rVV10 predicts that C₂H₈IN [C2/m] has a unit cell volume of 531.4 Å³, a number of atoms in the cell of 48 and a volume per atom of 11.07 Å³.
CHGNet 0.3.0 (machine-learned potential) gives ScGaO₃ [P6₃/mmc] a unit cell volume (Z = 2) of 113.8 Å³.
DFT (PBEsol) predicts that karrooite (MgTi₂O₅) has a unit cell volume (Z = 4) of 361.9 Å³.
DFT (LDA) gives KCu₄S₃ [P4/mmm] a unit cell volume (Z = 1) of 127.7 Å³.
DFT (PBE) gives RbAu₅Sn₄ [P3̄m1] a unit cell volume of 267.4 Å³ and a number of atoms in the cell of 10.
DFT (r2SCAN) gives HfIr3H [R3m] a unit cell volume (hexagonal axes, 15 atoms) of 194.1 Å³.
DFT (PBEsol) gives TiW2Co [Fm-3m] a unit cell volume of 225.1 Å³ and a number of atoms in the cell of 16.
DFT (r2SCAN) gives NaCd12In [Fm-3c] a unit cell volume of 2675 Å³, a number of atoms in the cell of 112 and a volume per atom of 23.88 Å³.
DFT (PBEsol) predicts that ZrW₂TiC₄ [C2/m] has a unit cell volume (16 atoms) of 171.3 Å³.
DFT (r2SCAN) gives Rh2Si [I4/mcm] a unit cell volume (12 atoms) of 158.6 Å³ and a volume per atom of 13.22 Å³.
DFT (r2SCAN) predicts that CrNi₇ [P6̄m2] has a unit cell volume (8 atoms) of 86.88 Å³.
MACE-MPA-0 (machine-learned potential) gives CoPtPd5 [R3m] a unit cell volume (hexagonal axes) of 313.5 Å³, a number of formula units Z of 3 and a volume per atom of 14.93 Å³.